First-principles data

At the r2SCAN meta-GGA level, CaMg3Cu (Cmmm) shows an elastic stiffness constant C11 of 66.8 GPa, an elastic stiffness constant C12 of 17.7 GPa, an elastic stiffness constant C13 of 41.3 GPa, an elastic stiffness constant C22 of 64.0 GPa, an elastic stiffness constant C23 of 29.7 GPa and an elastic stiffness constant C33 of 57.9 GPa.

According to r2SCAN meta-GGA, CeIr2Sn2 (P4/nmm) has an elastic stiffness constant C11 of 182 GPa, an elastic stiffness constant C12 of 97.5 GPa, an elastic stiffness constant C13 of 114 GPa, an elastic stiffness constant C33 of 203 GPa, an elastic stiffness constant C44 of 29.2 GPa and an elastic stiffness constant C66 of 42.4 GPa.

At the r2SCAN+rVV10 level, Sr2ScInSe5 (Cmc21) shows an elastic stiffness constant C44 of 24.8 GPa, an elastic stiffness constant C55 of 30.5 GPa and an elastic stiffness constant C66 of 25.9 GPa.

At the r2SCAN+U level, La2FePtO6 (P-1) shows an elastic stiffness constant C45 of 2.5 GPa, an elastic stiffness constant C46 of 3.7 GPa and an elastic stiffness constant C56 of -4.5 GPa.